First-principles data

crystal & space group & case & theory & remark & top optical phonon [cm-1] \\
\hline
ordered Cd0.25Zn0.75O & R3m & (11-20) in-plane biaxial strain of -2.4%, no out-of-plane cell relaxation & r2SCAN meta-GGA & without LO-TO splitting & 624 \\
Sr2CuO2Br2 & I4/mmm & - & r2SCAN+rVV10 & without LO-TO splitting & 498 \\
Sr(PF6)2 & P-4m2 & - & r2SCAN+rVV10 & without LO-TO splitting & 923 \\
Fe2Co & I4/mmm & at 12 gigapascals & r2SCAN meta-GGA & without LO-TO splitting & 356 \\
InAl2NAs2 & Cm & - & MACE-MPA-0 (machine-learned potential) & doubtful: it relaxed to a cell whose proportions differ from the given one's by over 8%; without LO-TO splitting & 571 \\
AuB & I4/mmm & on the lattice of PtB & r2SCAN meta-GGA & without LO-TO splitting & 1007 \\
CsPbBr3 & R-3c & biaxial ε∥ = -1.5%, (0001) plane & MACE-MPA-0+D3(BJ) (machine-learned potential) & without LO-TO splitting & 159 \\
Mn3Rh & Pm-3m & +0.75% biaxial strain in the (001) plane & DFT (PBEsol) & doubtful: the cells may be in different spin or electronic states, so their differences needn't come from the stated change; without LO-TO splitting & 276 \\